DFT results

Within PBE+D4, a two-dimensional (2D) nanosheet of indium selenide InSe (bilayer, 180° twist, Se on top of Se) is found to have an interlayer binding energy of the bilayer of 0.182 J m⁻².

Within rev-vdW-DF2, AlNBr4 in C2/m is found to have an enthalpy of formation of -0.71 eV/atom.

Within r2SCAN meta-GGA, La2PI in R-3m is found to have an electrical resistivity at 300 K of 43.2 μΩ-cm.

GdO2H2Cl in P21/m was studied in DFT (PBE), where its calculated density equals 4.94 g cm⁻³, its formation energy with respect to competing phases equals -11 meV atom⁻¹ and its E_coh equals 4.72 eV/atom.

Mg2PI in R-3m was studied in DFT (PBEsol), where its computed minimum direct band gap equals 1.418 eV.

Within r2SCAN meta-GGA, CsIClF in P21/m is found to have a calculated density of 3.39 g cm⁻³ and an E_coh of 2.67 eV/atom.

the mercury chromium oxide HgCrO4 in Cmcm was studied in r²SCAN+rVV10, where its EB of the lowest-lying exciton with ionic screening included equals 0.3078 eV, its lowest-exciton radius r_exc including lattice polarization equals 3.2 angstrom, its relative reduction in the lowest exciton's binding energy due to phonon screening equals 37 % and its upper phonon energy cutoff capturing nine-tenths of the lattice contribution to screening equals 122 meV.

the cadmium palladium fluoride CdPdF4 in P21/c was studied in r2SCAN meta-GGA, where its total magnetic moment per atom equals 0.00 μB per atom.